chalcopyrite-type zinc germanium diphosphide was studied in BLYP, where its high-frequency dielectric constant equals 13.2. Experiment gives it an electronic permittivity of 10.07 (chalcopyrite).

monoclinic BaCm<sub>2</sub>F<sub>8</sub> in C2/m, no. 12 was studied in DFT (r2SCAN), where its F 2p orbital occupancy per atom equals 5.6 and its barycentre of the filled part of the F 2p band referenced to the valence band edge E<sub>v</sub> equals -3.47 eV.

cubic Mn<sub>3</sub>Si (trimanganese silicide) in Pm-3n, no. 223 (on the lattice of Mo3Si) was studied in HISS (remark: doubtful), where its lowest zone-center optical phonon frequency (negative if imaginary) equals 93.48 1/cm.

Within DFT (r2SCAN), Ca2Cu3ZnP4 in P-4m2 is found to have an elastic shear modulus of 40.8 GPa, a Young's modulus E of 107 GPa, a Poisson's ratio of 0.31, a ρ of 4.70 g/cm^3, a bulk modulus under hydrostatic loading of 93.5 GPa and a universal anisotropy index A^U of 0.59.

monoclinic Sb<sub>2</sub>F<sub>7</sub> in P2<sub>1</sub>/m, no. 11 was studied in r2SCAN+rVV10, where its energy above the ground-state hull equals 0.0 meV/atom, its E<sub>coh</sub> equals 3.83 eV/atom, its ρ equals 4.70 g/cm^3 and its ΔH<sub>f</sub> (incl. SOC) equals -2.511 eV/atom.

Within MACE-MPA-0 (machine-learned potential), Fe5Sn7 in I4mm is found to have a bulk modulus B of 81 GPa.

Within DFT-PBEsol, tetragonal ordered Ba<sub>0.25</sub>Sr<sub>0.75</sub>S in P4/mmm, no. 123 is found to have a bulk modulus B of 51 GPa.

Within HSE06 fit to orders, bixbyite-type dititanium trioxide (transition: Curie) is found to have a Curie–Weiss temperature Θ<sub>CW</sub> from a spin-model fit to HSE06 energies of magnetic orders of 19 K.